First-principles data

[r2SCAN meta-GGA] LuO(OH) [P2₁/m]: hole mass (along a) = 0.93 m_e, hole mass (along b) = 1.5 m_e
[r²SCAN+rVV10] Cs₅H₃At₂ [C2/m]: hole mass (along b) = 3.0 m_e, hole mass (at 10° from the normal to the bc plane) = 5.8 m_e, hole mass (at 10° from c) = 43 m_e
[r2SCAN meta-GGA] CaAl₂B₂₈ [P1]: hole mass (at 20° from [1−11]) = 0.61 m_e, hole mass (at 7° from [011]) = 1.6 m_e, hole mass (at 5° from [110]) = 4.2 m_e
[r²SCAN+U] Tl₃Co₂PaO₆ [C2/m]: hole mass (at 2° from the normal to the ab plane) = 1.2 m_e, hole mass (along b) = 1.2 m_e, hole mass (at 2° from a) = 1.5 m_e
[r²SCAN+rVV10] Rb₄OBrCl [Cmcm]: hole mass (along a) = 0.91 m_e, hole mass (along c) = 0.94 m_e
[r²SCAN+rVV10] SnS [P2₁2₁2₁]: hole mass (along c) = 0.44 m_e, hole mass (along a) = 1.0 m_e, hole mass (along b) = 1.3 m_e [experimental value: SnS (orthorhombic, Pnma): hole mass 0.95 m_e (density-of-states), hole mass 0.2 m_e (single crystal, in the basal plane, infrared free-carrier reflection)]